Simulation summary

Formula & Space group & Method & Result \\
\hline
B$_2$BiFO$_4$ & P3$_2$ & r2SCAN & average net Bader charge per Bi atom 2.11 e; average net Bader charge per B atom 2.45 e; average net Bader charge per O atom -1.53 e; average net Bader charge per F atom -0.87 e \\
Ba$_6$Br$_2$ClP$_3$ & P-3m1 & r2SCAN+rVV10 & average net Bader charge per Ba atom 1.37 e; average net Bader charge per P atom -1.89 e; average net Bader charge per Br atom -0.85 e; average net Bader charge per Cl atom -0.87 e \\
Cr$_2$O$_7$Sr & P4$_2$/nmc & r2SCAN & average net Bader charge per Sr atom 1.73 e; average net Bader charge per Cr atom 2.20 e; average net Bader charge per O atom -0.88 e \\
Sc7Al3 & Immm & r2SCAN & average net Bader charge per Sc atom 1.09 e; average net Bader charge per Al atom -2.39 e \\
Sc₂RhPtIn₄ & Amm2, no. 38 & r2SCAN & average net Bader charge per Sc atom 1.58 e; average net Bader charge per Rh atom -1.44 e; average net Bader charge per Pt atom -1.77 e; average net Bader charge per In atom 0.01 e \\
AgCaLaSe$_3$ & P2$_1$/m & r2SCAN+rVV10 & average net Bader charge per Ag atom 0.12 e; average net Bader charge per Ca atom 1.54 e; average net Bader charge per La atom 1.82 e; average net Bader charge per Se atom -1.16 e \\
Ga$_3$Ge$_2$La$_3$Zn & P-62m & r2SCAN & average net Bader charge per La atom 1.36 e; average net Bader charge per Zn atom -0.36 e; average net Bader charge per Ga atom -0.38 e; average net Bader charge per Ge atom -1.29 e \\
Au$_3$CaGa$_4$ & P4/mmm & r2SCAN & average net Bader charge per Ca atom 1.48 e; average net Bader charge per Au atom -1.16 e; average net Bader charge per Ga atom 0.50 e \\
InIr$_5$Mg$_6$ & Cmmm & r2SCAN & average net Bader charge per Mg atom 1.61 e; average net Bader charge per Ir atom -1.88 e; average net Bader charge per In atom -0.27 e \\
Al$_4$NiY & Pmma & r2SCAN & average net Bader charge per Y atom 1.45 e; average net Bader charge per Ni atom -3.93 e; average net Bader charge per Al atom 0.62 e \\
GeHf$_4$P & P4/mcc & r2SCAN & average net Bader charge per Hf atom 0.81 e; average net Bader charge per Ge atom -1.56 e; average net Bader charge per P atom -1.69 e \\
Se$_2$Si$_2$Y$_5$ & Cmce & r2SCAN & average net Bader charge per Y atom 1.48 e; average net Bader charge per Si atom -2.09 e; average net Bader charge per Se atom -1.62 e \\